First-principles data

1. thallium bismuth uranium oxide TlBi2UO8 (space group Cmmm, No. 65): r2SCAN meta-GGA unit cell volume 369.4 Å³, number of formula units Z 2
2. rubidium bismuth oxide RbBiO2 (space group C2/c, No. 15): GGA-PBE unit cell volume (16 atoms) 366.7 Å³
3. indium gallium aluminum selenide InGaAl2Se6 (space group Pm, No. 6): GGA-PBEsol conventional cell volume 257.8 Å³, number of formula units Z 1
4. CuInS2 (copper indium disulfide) (space group R3m, No. 160): PET-OMAD-S (machine-learned potential) cell volume (hexagonal axes, Z = 3) 248.2 Å³, volume per atom 20.69 Å³